{"formula": "wolframite InTaO4", "sg": "P2/c", "xc": "the Wannier-Mott model (on r2SCAN's masses and permittivity)", "Wannier–Mott exciton Rydberg energy Ry* [eV]": 0.597, "Wannier-Mott exciton radius [angstrom]": 2.7}